| compound | symmetry | case | theory | remark | result |
|---|---|---|---|---|---|
| Y4GaPS2 | P2/m, No. 10 | - | r²SCAN | - | electron-phonon coupling constant λ 0.169; electrons' mean free path at 300 K 13.94 nm |
| VMoP2 | Pmm2, No. 25 | (1,1) superlattice | r²SCAN | - | electron-phonon coupling constant λ 0.275; electrons' mean free path at 300 K 6.960 nm |
| PtCu3 | Cmmm, No. 65 | lattice fixed to that of PtPd3 | GGA-PBEsol | - | electron-phonon coupling constant λ 0.222; electrons' mean free path at 300 K 14.44 nm |
| Ru2PtAl3 | P4/mmm, No. 123 | - | r²SCAN | doubtful | electron-phonon coupling constant λ 0.209 |